Sn5Te6 (R-3m) | r2SCAN | intrinsic resistivity at 300 K: 110.0 micro-ohm cm
PbNpZrO6 (P-31c, no. 163) | HSE06 | theoretical energy band gap: 2.96 eV
BeIn2SiS4 (P2/c, no. 13) | r2SCAN | heat of formation: -0.67 eV/atom
Ag2PtCl2F4 (C2/m, no. 12) | r2SCAN | me*: 1.10 m_0